Computed values

Crystal & Theory & Result \\
\hline
10 nm layer of Ga$_{18}$In$_{18}$N$_{36}$:Sr & VASP (HSE06 on PBE+U geometries) & transition level referenced to the VBM 0.8182 eV; capture barrier for electrons 0.0597 eV; base-10 logarithm of the SRH lifetime τ$_{SRH}$ -9.32 s \\
Ca-doped GaN & VASP (PBE+U) & transition level referenced to the VBM 0.6873 eV; activation energy for hole capture 0.0365 eV; DLTS peak temp. 289 K; radiative electron capture coefficient 0.171 10⁻¹³ cm³/s \\
Sr–O pair in Al$_{18}$Ga$_{18}$N$_{36}$ & VASP (HSE06 on PBE+U geometries) & transition level referenced to the VBM 0.8900 eV; log10 hole capture coefficient -7.25 cm³/s; radiative electron capture coefficient 1.61 10⁻¹³ cm³/s \\
30 nm layer of Al$_{4}$Ga$_{20}$In$_{12}$N$_{36}$:Ba & VASP (PBE+U) & transition level referenced to the VBM 1.016 eV; capture barrier for electrons 0.360 eV; base-10 logarithm of the SRH lifetime τ$_{SRH}$ -5.51 s; log10(IQE) at J = 10 A cm⁻² 1.94 % \\
Sr-doped Al$_{26}$Ga$_{10}$N$_{36}$ & HSE06 with charge correction, and PBE+U band edges corrected to HSE06 & transition level referenced to the VBM 1.389 eV \\
C–Si pair in GaN & VASP (PBE+U) & transition level referenced to the VBM 0.3469 eV; log10 hole capture coefficient -6.41 cm³/s; radiative electron capture coefficient 4.08 10⁻¹³ cm³/s \\
Sr–O center in Ga$_{17}$In$_{19}$N$_{36}$ (layer thickness 10 nm) & VASP (HSE06 on PBE+U geometries) & transition level referenced to the VBM 0.3920 eV; log10(IQE) at J = 10 A cm⁻² -0.583 % \\